Simulation summary

Compound  Symmetry  Functional  Extinction coefficient κ of the film at a wavelength of 248 nm  Index of refraction of the film at 248 nm
CuAsSe  Pnma  r2SCAN+rVV10, with independent particles  1.28  2.24
Pb3CrO6  #11  r2SCAN+U with the gap of HSE06, with independent particles  0.89  2.51